Simulation summary

CsDySiS4 in P212121 | r²SCAN+rVV10 (remark: 4f levels left out) | hull distance 0.0 meV atom⁻¹ | mass per unit volume 4.07 g/cm3; vs lab value: CsDySiS4 (orthorhombic): density 4.012 g/cm³ (X-ray density)
Ru4Al3B2 in P4/mmm | r2SCAN meta-GGA | resistivity–mean free path product along the worst axis 31.5 ×10⁻¹⁶ Ω m²
Tb4Rh7Sb6 in Im-3m, #229 | r2SCAN meta-GGA | heat of formation -0.97 eV/atom
Zr2InN in Cmcm | r2SCAN meta-GGA | interband contribution to ε2 at 3 eV 14 | interband contribution to ε2 at 5 eV 8.5